First-principles data

Formula, Symmetry, Theory, VB spin splitting [meV], Conduction-electron spin splitting [meV]
Sr2Sn3O8, P63mc, r²SCAN + spin-orbit coupling, 2, 0.00